Calculated properties

compound & symmetry & system & theory & remark & result \\
\hline
Na$_2$SrGdF$_8$ & I$\bar{4}$m2, tetragonal & - & HSE & - & computed gap of one spin 9.48 eV \\
orthorhombic BeSiN$_2$ & Pna2$_1$, orthorhombic & - & DFT-LDA & - & elastic constant C33 539 GPa; elastic constant C44 160 GPa; elastic constant C66 188 GPa \\
Y$_2$Ir$_3$PdSi$_4$ & P$\bar{4}$m2, tetragonal & - & r²SCAN & - & reflectance (450 nm) 41 %; reflectance (550 nm) 52 %; reflectance (633 nm) 58 %; reflectance (650 nm) 59 % \\
BiSnBS$_4$ & P2$_1$, monoclinic & missing bismuth atom & r2SCAN+rVV10 with HSE06 band edges & further charges may be stable & transition level above valence band (+1/-1) 0.66 eV; transition level below conduction band (+1/-1) 1.40 eV; transition level above valence band (-1/-3) 0.93 eV; transition level below conduction band (-1/-3) 1.12 eV \\
Cd$_3$GeCl$_8$ & R$\bar{3}$m, rhombohedral & - & r2SCAN+rVV10 & - & electron density of states mass 0.44 m_e; effective density of conduction states at 300 K 7.3e+18 per cm³; distance to the next conduction band 0.61 eV; hole mass 2.8 m_e; hole density of states mass 9.3 m_e; effective density of valence states at 300 K 7.1e+20 per cm³ \\
Th2Ta2O9 & C2221 & - & r²SCAN & - & electrons per atom (filled shells, Th 6d) 1.3; band centre from the valence band top (filled shells, Th 6d) -2.88 eV; electrons per atom (filled shells, Th 5f) 0.6; band centre from the valence band top (filled shells, Th 5f) -1.70 eV; electrons per atom (filled shells, Ta 5d) 2.3; band centre from the valence band top (filled shells, Ta 5d) -3.74 eV \\
Ge(001) contacted by PtSn & - & - & r²SCAN & - & interface energy 0.69 J/m² \\
Ba$_2$AuHfSe$_5$ & Cmc2$_1$, orthorhombic & - & HSE & - & computed band gap with spin-orbit coupling 0.00 eV \\
Pb$_5$Se$_2$I$_6$ & C2/m, monoclinic & lattice fixed to that of Pb$_5$S$_2$I$_6$ & DFT-LDA & - & computed band gap 1.47 eV \\
FeIr$_3$ & C2/m, monoclinic & - & r²SCAN & - & nearest neighbours (Fe–Ir) 2.67 Å \\
Sr$_3$Sc$_2$Ag$_2$O$_5$Se$_2$ & I4/mmm, tetragonal & - & GGA-PBEsol & - & lowest optical phonon at the zone centre (negative if imaginary) -42.86 cm⁻¹ \\
Pt$_2$SiS$_2$ & Pbcn, orthorhombic & (120)-oriented surface & r²SCAN & - & surface energy 0.80 J/m² \\